## Ca3AuIn2 (P4/mmm)
DFT (r2SCAN) results
lattice constant a: 3.751 Å
lattice constant c: 11.34 Å
density: 5.692 g/cm³
mean distance to the nearest neighbour: 3.219 Å
mean distance from Au to its 8 nearest neighbours: 3.160 Å

## Na$_{2}$FeF$_{6}$ (I4/mmm)
r2SCAN+U results
electrons per atom (filled shells, Fe 3d): 5.5
band centre from the valence band top (filled shells, Fe 3d): -6.12 eV
electrons per atom (filled shells, F 2p): 5.6
band centre from the valence band top (filled shells, F 2p): -2.97 eV

## K$_{2}$EuIO$_{6}$ (Fm-3m)
r2SCAN shifted to the HSE06 gap results
onset of direct absorption at 10 per μm: 3.08 eV
direct absorption at 589 nm: 0.00 per μm
efficiency of an ideal solar cell 0.5 μm thick by direct absorption: 4.2 %

## LaAc$_{4}$N$_{5}$ (I4)
DFT (r2SCAN) results
calculated band gap: 0.21 eV

## TlCrOsO$_{6}$ (P312)
DFT (r2SCAN) results
formation energy: -1.36 eV per atom

## Pt2Mo-type MoNi2 (Immm)
G₀W₀@r2SCAN results
lifetime of electrons at 2 eV by G0W0: 5.8 fs
inelastic mean free path of electrons at 2 eV by G0W0: 2.95 nm
inelastic mean free path of electrons at 5 eV by G0W0: 1.7 nm
lifetime of holes at 2 eV by G0W0: 4.4 fs
inelastic mean free path of holes at 2 eV by G0W0: 0.9 nm

## Y$_{3}$Sc$_{4}$Pd$_{4}$ (Immm)
DFT (r2SCAN) results
unscreened plasma energy of free electrons: 2.19 eV
least unscreened plasma energy over polarisations: 1.41 eV
lowest plasmon: 12.16 eV
plasmonic quality −ε1/ε2 at 633 nm: 0.17
sunlight absorbed by an opaque piece: 46 %
daylight through a 10 nm film: 33 %

## RhPSe (P2$_{1}$3)
DFT (r2SCAN) results
energy above hull: 20 meV/atom
cohesive energy: 4.52 eV/atom
density: 7.15 g/cm³
experimental value: density 7.26 g/cm³ (pyrite type, 298 K, ordered, X-ray density)

## ZnSnAsP (Cc)
HSE06 + SOC results
undoped Seebeck coefficient (best conducting, 600 K): -463 μV/K
undoped Seebeck coefficient (best conducting, 900 K): -298 μV/K
undoped Seebeck coefficient (second, 600 K): -672 μV/K
undoped Seebeck coefficient (second, 900 K): -411 μV/K
undoped Seebeck coefficient (third, 600 K): -760 μV/K
undoped Seebeck coefficient (third, 900 K): -465 μV/K

## BaIrSiO$_{6}$ (P312)
r2SCAN+rVV10 results
density of states within about 0.2 eV of the Fermi level: 0.185 states/eV per atom
spin polarisation near the Fermi level: 64.88 %
largest spin moment on one atom: 1.532 μB

## Ga$_{2}$Al$_{4}$O$_{9}$ (P-3c1), p-type conduction
HSE06 + SOC results
highest power factor over relaxation time (300 K): 19 ×10¹⁰ W/(m K² s)
highest power factor over relaxation time (600 K): 31 ×10¹⁰ W/(m K² s)

## Ga$_{2}$Al$_{2}$TeSe$_{5}$ (Cm)
MACE-MPA-0+D3(BJ) (machine-learned potential) results
bulk modulus: 38 GPa